Within r²SCAN, CuAg4 [P4/nmm] is found to have a convex hull distance ΔE_hull of 32 meV atom⁻¹, an atomization energy per atom of 3.04 eV atom⁻¹, a DOS at E_F of 0.26 per eV per atom, a bare Sommerfeld coefficient of 3.10 mJ/(mol K²) and a density of 10.2 g/cm3.
La4ScTe5 [I4/mmm] was studied in r2SCAN+rVV10, where its convex hull distance ΔE_hull equals 59 meV atom⁻¹, its atomization energy per atom equals 5.05 eV atom⁻¹, its DOS at E_F equals 0.71 per eV per atom, its bare Sommerfeld coefficient equals 16.6 mJ/(mol K²), its density equals 6.39 g/cm3 and its SOC-corrected formation energy equals -1.680 eV atom⁻¹.
Within r²SCAN, Ca3MgIr3 [Cmcm] is found to have a convex hull distance ΔE_hull of 0.0 meV atom⁻¹, an atomization energy per atom of 4.64 eV atom⁻¹, a DOS at E_F of 0.29 per eV per atom, a bare Sommerfeld coefficient of 4.76 mJ/(mol K²), a density of 7.70 g/cm3 and a SOC-corrected formation energy of -0.443 eV atom⁻¹.
Ca2Co3Pb [R-3m] was studied in PBEsol+DMFT, where its coefficient of the T-linear term in the electronic heat capacity equals 76.86 mJ/(mol K²).
Within PET-OMAD-S (machine-learned potential), ZrMoN2 [P-6m2] is found to have a min. optical phonon freq. at Γ (imag. as negative) of 150.0 cm^-1, an orientation-averaged linear thermal expansion coefficient α_L(300 K) of 7.135 ppm/K, a linear thermal expansion coefficient perpendicular to the c axis at 300 K of 14.57 ppm/K, a c-axis coefficient of thermal expansion (CTE) at 300 K of -7.731 ppm/K, a macroscopic Grüneisen parameter at 300 K of 1.938 and a Cp (300 K) of 79.56 J/(mol K).
Co3Al [Pm-3m] was studied in r²SCAN, where its convex hull distance ΔE_hull equals 107 meV atom⁻¹, its atomization energy per atom equals 4.60 eV atom⁻¹, its DOS at E_F equals 0.56 per eV per atom, its bare Sommerfeld coefficient equals 5.32 mJ/(mol K²) and its density equals 7.34 g/cm3.
RhIn2 [Fm-3m] was studied in PBEsol+DMFT, where its coefficient of the T-linear term in the electronic heat capacity equals 3.750 mJ/(mol K²).
Within r²SCAN, La3Mg7Sn4 [C2/m] is found to have a convex hull distance ΔE_hull of 12 meV atom⁻¹, an atomization energy per atom of 3.15 eV atom⁻¹, a DOS at E_F of 0.29 per eV per atom, a bare Sommerfeld coefficient of 9.7 mJ/(mol K²), a density of 4.80 g/cm3 and a SOC-corrected formation energy of -0.519 eV atom⁻¹.